DFT results

We ran r2SCAN+rVV10 on Ga2EuI6 [R3, rhombohedral] and found that its total magnetic moment is 7.00 μB per formula unit.

We ran HSE06 on PtIrTaTiGe2 [Pmm2, orthorhombic] and found that its magnetic moment is 0.00 μB/formula unit.

We ran HSE06+D3 on BiLiS2 [I41/amd, tetragonal] and found that its total magnetic moment is 0.00 μB/formula unit.

We ran AM05 on C14 Mn2Ta and found that its total magnetic moment is 0.00 μB per formula unit.

When Tl3KF6 [R3, rhombohedral] is calculated with HSE06, the magnetic moment is 0.00 μB/formula unit.

When Rh2Co3Ru3 [Pmm2, orthorhombic] is calculated with BEEF-vdW (remark: another spin order may be lower), the net moment is 4.78 μB/formula unit.

We ran r2SCAN+rVV10 on Au5Fe2As3 [I4/mmm, tetragonal] and found that its magnetic moment is 0.00 μB per formula unit.

When Zn2Sr2Sb3As [I4mm, tetragonal] is calculated with PBE, the magnetic moment is 0.00 μB per formula unit.

When Ag2ZnC2O6 [R-3, rhombohedral] is calculated with HSE06, the magnetic moment per formula unit is 0.00 μB.

We ran HSE06 on hexagonal Rb3Sb [P63/mmc, hexagonal] and found that its net moment is 0.00 μB/formula unit.

When MnYTe3 [P21/m, monoclinic] is calculated with r2SCAN+rVV10, the total spin moment is 0.00 μB per formula unit.

We ran r2SCAN+rVV10 on PdRb4S [I41/amd, tetragonal] and found that its total spin moment per formula unit is 0.00 μB.

We ran r²SCAN on Pt2Pu [Fd-3m, cubic] (remark: the magnetic order is undecided) and found that its magnetic moment per formula unit is 5.2 μB.

When L12 Pt3Cr is calculated with PBEsol, the magnetic moment is 2.62 μB/formula unit.

We ran r2SCAN+rVV10 on CuAc2CsSe6 [C2/m, monoclinic] and found that its net magnetic moment is 0.00 μB per formula unit.

We ran PBEsol on HfSiSe [P4/nmm, tetragonal] and found that its total magnetic moment is 0.00 μB per formula unit.

When Au7Co [Fm-3m] is calculated with LDA+SOC (remark: not the ground state), the net magnetisation per formula unit is 1.52 μB.

We ran vdW-DF on Co2TaTe3 [P21/m, monoclinic] (remark: other calculations of this phase find no net moment) and found that its magnetic moment per formula unit is 2.01 μB.

When RhNiTa2B2 [Pmn21, orthorhombic] is calculated with r²SCAN, the net moment per formula unit is 0.00 μB.

When Mg3Al14O24 [P-3m1] is calculated with r²SCAN, the total magnetic moment is 0.00 μB/formula unit.

When Sm2ZrS5 [Pnma] is calculated with r2SCAN+rVV10 (remark: 4f moments left out), the net magnetic moment is 0.00 μB per formula unit.

When Ag2TaNbO6 [P21] is calculated with r²SCAN, the total magnetic moment per formula unit is 0.00 μB.

We ran PBE+U on CrNaRbO3 [Cmcm, orthorhombic] (remark: another spin order may be lower) and found that its magnetic moment per formula unit is 2.00 μB.

We ran HSEsol on Fr4RbAu5 [P4/m] and found that its magnetic moment is 0.00 μB per formula unit.